Calculated properties

We ran DFT-PBEsol on ZnHg2CdS4 [P3m1] and found that its unit cell volume (8 atoms) is 188.8 Å³ and its volume per atom is 23.60 Å³.
When half-Heusler BiMgCu is calculated with DFT (r2SCAN), the unit cell volume is 256.6 Å³, the number of atoms in the cell is 12 and the volume per atom is 21.39 Å³.
We ran r²SCAN-L on HgMgTe2 [C2/m] and found that its unit cell volume is 255.0 Å³ and its number of atoms in the cell is 8.
We ran vdW-DF-C09 on TiWO4 [Cmmm] and found that its unit cell volume (Z = 2) is 129.4 Å³.
We ran DFT (r2SCAN) on Th2TaReN6 [P21/c] and found that its unit cell volume is 252.6 Å³ and its number of formula units Z is 2.
When Ac2PI [R-3m] is calculated with DFT (LDA), the unit cell volume (hexagonal axes) is 387.7 Å³ and the number of atoms in the cell is 12.
We ran DFT (r2SCAN) on PbTaZr2C2 [P63/mmc] and found that its unit cell volume is 190.3 Å³ and its number of atoms in the cell is 12.
We ran DFT-PBEsol on PtMnGe [P63/mmc] and found that its unit cell volume is 86.73 Å³, its number of atoms in the cell is 6 and its volume per atom is 14.46 Å³.
We ran DFT (r2SCAN) on AuKS2 [Pmmm] and found that its unit cell volume (4 atoms) is 104.8 Å³.
We ran hybrid DFT (HSE06) on kesterite CZTSe and found that its unit cell volume (Z = 2) is 375.1 Å³.
When silver fluoride [P-6m2] is calculated with DFT (r2SCAN), the unit cell volume is 28.36 Å³, the number of atoms in the cell is 2 and the volume per atom is 14.18 Å³.
We ran DFT-PBEsol on Pt7TiSi8 [Pm] and found that its unit cell volume (Z = 1) is 238.8 Å³.
We ran PET-MAD-S 1.6 (machine-learned potential) on PbMg [Pmma] (remark: doubtful) and found that its unit cell volume (Z = 2) is 102.4 Å³ and its volume per atom is 25.60 Å³.
When Gd2AsO5 [P4/n] is calculated with DFT (r2SCAN), the unit cell volume is 409.9 Å³, the number of atoms in the cell is 32 and the volume per atom is 12.81 Å³.
When CsAgCd3Te4 [C222] is calculated with r²SCAN+rVV10, the unit cell volume is 1244 Å³ and the number of formula units Z is 4.
When Fe2LaP2 [I4/mmm] is calculated with DFT-PBE, the unit cell volume is 159.2 Å³ and the number of atoms in the cell is 10.